Simulation summary

We ran r²SCAN on Ir3NiCo4 (#12) and found that its log moment slope with log volume is 0.79 and its hydrostatic bulk modulus is 235 GPa.